At the r²SCAN+U level, Co1 O6 Ru2 in Cmmm shows a modulus of rigidity of 92.3 GPa, a Young's modulus of 243 GPa, a Poisson's ratio of 0.31, a calculated density of 6.33 g cm⁻³, an incompressibility K of 214 GPa and a Ranganathan–Ostoja-Starzewski anisotropy index of 2.0.

According to r2SCAN meta-GGA, GaAl in P-1 has an absolute value of the nuclear quadrupole coupling constant of aluminum of 1.34 MHz and a highest Al NQR frequency of 0.400 MHz.

According to r2SCAN meta-GGA, Mo1 Ni6 V1 in Pmm2 has a L* of 86, an a* (CIELAB colour) of -1, a b* of -2 and a CIELAB chroma of 3.

According to r2SCAN meta-GGA, Ac2 Hf3 K2 O10 in I4/mmm has an electric field gradient Vzz at K of 0.36 ×10²¹ V/m², an asymmetry parameter of the electric field gradient at K of 0.00, an absolute value of the nuclear quadrupole coupling constant of potassium of 0.526 MHz, a highest K NQR frequency of 0.263 MHz, an electric field gradient Vzz at Ac of 6.99 ×10²¹ V/m² and an asymmetry parameter of the electric field gradient at Ac of 0.00.

According to r²SCAN+D3(BJ), S2 Se4 V2 W1 in Cm (using the WMo2S2Se4 cell parameters) has a nearest-neighbor distance averaged over all atoms of 2.432 Å and an average of the 6 shortest interatomic distances from the V site of 2.445 Å.

According to r²SCAN+rVV10 shifted to the HSE06 gap, As1 Br1 Hg1 S2 in P21/m has a refractive index in the long-wavelength limit of 3.11, a high-frequency dielectric constant of 9.64, a static electronic birefringence of 1.660, a birefringence at a wavelength of 589 nm of 0.685, a threshold energy for direct absorption of 1 per micrometer of 1.64 eV and a calculated blueshift of the absorption onset from the bandgap of 0.04 eV.

At the r²SCAN+rVV10 level, NaH2Cl in Cmcm shows a calculated bandgap in the monolayer limit of 6.77 eV and a calculated minimum direct band gap of the monolayer of 6.88 eV.

At the r²SCAN+rVV10 with HSE06 band edges level, hexagonal CuI(11-20) deposited on t-ZrO2(001) shows a valence band discontinuity ΔEv (positive if higher in the film) of 3.51 eV and a conduction band discontinuity ΔEc (positive if higher in the film) of 0.41 eV.